First-principles data

- orthorhombic Sr2MgP2 (#36), holes in the valence band: HSE06+SOC highest power factor over relaxation time (with a coefficient of at least 100 microvolt per K, 300 K) 8.8 ×10¹⁰ W/(m K² s)
- monoclinic LaAsP4 (#11): r²SCAN shifted to the HSE06 gap computed onset above band gap 0.82 eV, onset of direct absorption at 10 per μm 2.19 eV, direct absorption at 589 nm 9.0 per μm, efficiency of an ideal solar cell 0.5 μm thick by direct absorption 9.9 %
- tetragonal SrLaSn2 (#123): r2SCAN plasma frequency 4.89 eV, rms Fermi velocity 7.34 ×10⁵ m/s, resistivity times mean free path 16.3 ×10⁻¹⁶ Ω m², lowest plasma frequency 3.34 eV, highest plasma frequency 5.51 eV, resistivity times mean free path along best axis 13.4 ×10⁻¹⁶ Ω m²
- rhombohedral ScPo (scandium polonide) (#166), (01-15) surface plane: r2SCAN surface energy 0.53 J/m²
- Lu6IrBr10 (P-1): r²SCAN+rVV10 effective density of valence states at 300 K 1.4e+20 per cm³, distance to the next valence band of its spin 0.10 eV, distance to the valence top of the other spin 0.01 eV
- tetragonal Ca2Zn4Ga3Sn (#115): r2SCAN states at Fermi level with spin-orbit coupling 0.29 per eV per atom
- monoclinic BaBi2F8(100) slab (#12), outermost layer 2 F, subsurface F, from the bulk band edges: HSE06 surface ionization energy 8.14 eV
- rhombohedral Ba2Sb2Te3(01-18) slab (#166): r²SCAN+rVV10 surface energy 0.41 J/m²
- rhombohedral Cu3NbSe3S (#160): r2SCAN bulk over shear modulus 1.55, longitudinal sound speed 3.79 km/s, transverse sound speed 2.23 km/s, mean sound speed 2.47 km/s, Debye temperature 262 K, minimum lattice thermal conductivity 0.58 W/(m K)
- tetragonal EuNi2Sb2 (#139): r2SCAN quadrupole coupling size (Ni) 2.36 MHz, highest NQR line (Ni) 1.18 MHz, field gradient Vzz (Sb) 21.6 ×10²¹ V/m², field gradient's asymmetry (Sb) 0.00, quadrupole coupling size (Sb) 283 MHz, highest NQR line (Sb) 84.9 MHz
- monoclinic CrTi5N6 (#12): r2SCAN bulk modulus 290 GPa
- Ni5Al (P-62m): r2SCAN colour CIELAB (L*) 84, colour CIELAB (a*) 0.00, colour CIELAB (b*) 7, colour CIELAB (C*) 7
- orthorhombic La3Au4Al4 (#71): r2SCAN wavelength (dip in reflectance) 550 nm, reflectance (dip in reflectance) 47 %
- orthorhombic Mn2PtO6 (#60): r²SCAN+U shear modulus 129 GPa, Young's modulus 327 GPa
- CaMg5 (F-43m): r2SCAN absorption of a small sphere in water (400 to 700 nm) 10 μm²/μm³, absorption of a small sphere in water (700 to 1350 nm) 1.8 μm²/μm³
- cubic Mg3NF3 (#221): r2SCAN static permittivity 8.2
- cubic NaHgF3 (#198): r2SCAN volume 15.2 Å³ per atom
- zircon-type neodymium chromate(V): r²SCAN+U nearest neighbours (Cr–O) 1.70 Å, nearest neighbours (Nd–O) 2.42 Å
- rhombohedral Sc3CrO6 (#148), at 300 K: r²SCAN+U frequency below which heat is carried in 100 nm grains (50%) 130 cm-1, frequency below which heat is carried in 100 nm grains (90%) 278 cm-1
- L12 Fe3Ge, -0.8% biaxial strain in the (001) plane: r2SCAN lowest optical phonon at the zone centre (negative if imaginary) 192.9 cm⁻¹
- rhombohedral MoO2 (molybdenum(IV) oxide) (#160): r²SCAN+U+rVV10 layer thickness between outermost nuclei 2.43 Å, layer strain when freed 0.0 %, layer spacing in the crystal 4.92 Å, shortest contact between layers 2.98 Å
- orthorhombic Sr3WN4 (#31): r2SCAN electronic permittivity 4.61, ionic permittivity 5.48, refractive index 2.15, birefringence 0.022, reflectance below the gap 0.133, electronic polarisability 20.2 Å³ per formula unit
- Ba5Bi3 (P63/mcm), at 300 K: r²SCAN+rVV10 lattice thermal conductivity (a) 0.60 W/(m K), lattice thermal conductivity (b) 0.60 W/(m K), lattice thermal conductivity (c) 0.43 W/(m K)
- Fe2Se3 (C2/m): r2SCAN elastic constant (C46) -2.5 GPa
- trigonal ZrSe2(0001)/hexagonal MoS2(0001) stack: r²SCAN+rVV10 with HSE06 band edges valence offset (film less substrate) 0.01 eV, conduction offset (film less substrate) -0.59 eV
- tetragonal ScCrRh4In2 (#123): r2SCAN volume 15.8 Å³ per atom
- tetragonal SiSe2 (silicon(IV) selenide) (#122): r2SCAN mean lattice thermal conductivity at 300 K 6.710 W/(m K), lattice thermal conductivity across the c axis at 300 K 6.115 W/(m K), lattice thermal conductivity along the c axis at 300 K 7.901 W/(m K), mean lattice thermal conductivity at 300 K with a single isotope of each element 7.033 W/(m K)
- monoclinic InIrSe3 (#5), 193Ir Mössbauer effect: r²SCAN+rVV10 mean isomer shift against Ir metal -0.91 mm/s
- Na2Ta2(P2O7)3 (P63/m): r2SCAN static permittivity 7.2
- amorphous Ge–Te–Se–S (48 at.% Ge, 21 at.% Te, 23 at.% Se and 8 at.% S): r²SCAN with HSE06's shift (remark: a learned potential made the glass; this method failed a lab check: Tauc gap, between like materials) computed Tauc gap 0.657 eV
- trigonal InGa5Sb6 (#156), -2% biaxial strain in the (10-10) plane: r2SCAN volume 29.0 Å³ per atom
- hexagonal TbPd2Cu3 (#191): r²SCAN with the coupling to phonons Sommerfeld coefficient γ in r2SCAN, with any correction for spin-orbit coupling 5.20 mJ/(mol K²)